Calculated properties

r2SCAN meta-GGA predicts that AsInNi₃ (Pmmn) has a spectral extent of optical hyperbolicity of 0.00 eV and an average imaginary part of the interband relative permittivity (800–2500 nm) of 34.

r2SCAN meta-GGA gives B₂Ni₃V₂ (Cmmm) a spectral extent of optical hyperbolicity of 0.00 eV and an average imaginary part of the interband relative permittivity (800–2500 nm) of 57.

r2SCAN meta-GGA gives AgRu₃Y₄ (P4/mmm) a spectral extent of optical hyperbolicity of 0.00 eV and an average imaginary part of the interband relative permittivity (800–2500 nm) of 34.

r2SCAN meta-GGA gives PdY (Cmcm) a spectral extent of optical hyperbolicity of 0.00 eV and an average imaginary part of the interband relative permittivity (800–2500 nm) of 23.